{"compound": "Ni15CuSb4", "space_group": "P4/mmm", "method": "DFT-r2SCAN", "electrons per atom (filled shells, Sb 5p)": 3.5, "band centre from the Fermi level (filled shells, Sb 5p) [eV]": -5.50}